La<sub>2</sub>BaO<sub>4</sub> (No. 63), under uniaxial strain of +0.75% in the [100] direction | r2SCAN meta-GGA | longest La bond length in the first coordination shell: 2.570 angstrom | average Poisson strain: -0.184 %
CoYLa (No. 71), under uniaxial strain of +1.6% in the [100] direction | r2SCAN meta-GGA | longest La bond length in the first coordination shell: 2.627 angstrom | average Poisson strain: -0.413 %